| formula | symmetry | case | functional | result |
|---|---|---|---|---|
| NaDySe2 | R-3m | - | r²SCAN+rVV10 | energy offset between the first and second valence bands 0.00 eV |
| (01-18) ordered Hf0.5Zr0.5 surface | R-3m | - | r²SCAN+D4 | workfunction 3.98 eV |
| La2Ni2O5 | C2/c | neutral Ni vacancy, site 4a at 0 0 0, Ni-rich | r²SCAN+U | ΔM_tot 2 μB |
| CoNi3Si8 | Pm-3m | -1.5% uniaxial strain along [110] | BEEF-vdW | V/N 13.1 Å3/atom |
| Hg3PaS2Cl6 | C2/m | - | r²SCAN+rVV10 | Hg 5d contribution to N(EF) in states per eV per Hg atom 0.004; Pa 6d contribution to N(EF) in states per eV per Pa atom 0.001; Pa 5f contribution to N(EF) in states per eV per Pa atom 2.90; S 3p contribution to N(EF) in states per eV per S atom 0.043; Cl 3p contribution to N(EF) in states per eV per Cl atom 0.003 |
| WPdPt2 | P4/mmm | - | r²SCAN | ηQ(W) 0.00; zz component of the Pd electric-field-gradient tensor in its principal axis system 2.39 ×10²¹ V/m²; ηQ(Pd) 0.00; Pd NQCC (absolute value) 38.1 MHz; frequency of the uppermost Pd NQR line 11.4 MHz |
| BiGaS3 | Ama2 | - | r²SCAN+SOC | thermopower S (undoped, T = 900 K) -268 μV/K |
| Sc4Mg5Ag2 | P2/m | - | r²SCAN | Sc 3d contribution to N(EF) in states per eV per Sc atom 1.44; Ag 4d contribution to N(EF) in states per eV per Ag atom 0.060 |